With r2SCAN+rVV10, we obtain for Cu₄Li₂Na₂S₅ (R3̄m, #166) (anion: S) a reaction energy for hydrolysis to H₂S of -0.08 eV per H₂O. With DFT (r2SCAN), we obtain for Hf₃S₆Sr (C2/m, #12) (anion: S) a reaction energy for hydrolysis to H₂S of -1.83 eV per H₂O.